DFT results

CsF5 in P63/mmc by r2SCAN meta-GGA → mean Bader charge on cesium atoms 0.97 e, mean Bader charge on fluorine atoms -0.19 e
Li$_{2}$MnAlO$_{4}$ in #14 by r²SCAN+U → Al quadrupolar coupling magnitude 6.31 MHz, max. NQR freq. (Al) 1.78 MHz
Mg$_{4}$In$_{2}$Ga$_{3}$ in #12 by r2SCAN meta-GGA → shear elastic modulus 12.5 GPa, Young's modulus 34.7 GPa, Poisson's ratio σ 0.39, volumetric mass density 4.83 g/cm3, bulk modulus 50.1 GPa, universal anisotropy 1.1
AuGaSTe in #24 by r²SCAN+D3(BJ)-ATM → E$_{f}$ -0.3 eV per atom